Compound  Symmetry  Case  Theory  Remark  Result
Sn$_7$Ir$_2$La$_3$  No. 65  -  r2SCAN meta-GGA  -  plasma frequency 3.36 eV; rms Fermi velocity 4.73 ×10⁵ m/s; resistivity times mean free path 22.2 ×10⁻¹⁶ Ω m²; lowest plasma frequency 2.14 eV; highest plasma frequency 3.86 eV; resistivity times mean free path along best axis 17.2 ×10⁻¹⁶ Ω m²
YTl$_2$RbCl$_6$  No. 146  -  HSE06 hybrid DFT  -  computed least direct gap 5.43 eV; computed band gap with spin-orbit coupling 4.92 eV; computed least direct gap with spin-orbit coupling 5.06 eV
In5Ga2Sn4  C2/m  neutral In vacancy (9-fold site), 33-atom cell, from the pure elements  r2SCAN+D3(BJ)-ATM  doubtful  formation energy 0.41 eV
SnAlBa  No. 187  -  r2SCAN meta-GGA  -  resistivity times mean free path along worst axis 48.1 ×10⁻¹⁶ Ω m²
K$_3$Na$_4$Si$_3$BF$_{22}$  No. 44  -  r2SCAN meta-GGA  signs depend on the cell's orientation  second-harmonic coefficient (d31) 0.11 pm/V; second-harmonic coefficient (d32) -0.10 pm/V; second-harmonic coefficient (d33) 0.00 pm/V
Ga$_2$CdBr$_6$  No. 15  -  r2SCAN+rVV10  -  electrons per atom (filled shells, Cd 4d) 10; band centre from the valence band top (filled shells, Cd 4d) -6.97 eV; electrons per atom (filled shells, Ga 4s) 1.1; band centre from the valence band top (filled shells, Ga 4s) -6.24 eV; electrons per atom (filled shells, Ga 4p) 1.7; electrons per atom (filled shells, Br 4p) 5.4
Tl$_4$TeCl$_2$  No. 122  -  r2SCAN+rVV10 shifted to the HSE06 gap  -  refractive index at long wavelengths 2.84; electronic permittivity 8.08; refractive index at 589 nm 3.36; birefringence at long wavelengths 0.134; birefringence at 589 nm 0.208; onset of direct absorption at 1 per μm 1.80 eV
β-In$_2$S$_3$  -  S-on-In antisite defect (S$_{In}$), 16h site at (0, 0.02, 0.67), under the most favorable growth conditions for the defect  r2SCAN with HSE06 band edges  further charges may be stable  formation energy with Fermi level in mid gap 1.23 eV
W$_6$Ge  No. 63  -  r2SCAN meta-GGA  -  magnetic moment 0.00 μB per atom
Cd2Sn2SbP3  C2  holes  HSE06 + spin-orbit coupling  -  highest power factor over relaxation time (300 K) 8.4 ×10¹⁰ W/(m K² s); highest power factor over relaxation time (600 K) 30 ×10¹⁰ W/(m K² s); highest power factor over relaxation time (900 K) 54 ×10¹⁰ W/(m K² s)
HfSc$_2$S$_4$  No. 65  -  r2SCAN+rVV10  -  bulk modulus 83 GPa
ordered Ta$_{0.5}$Nb$_{0.5}$O$_2$  No. 12  -  perturbation theory (r2SCAN)  -  electronic permittivity, as AMSET was given it 8.4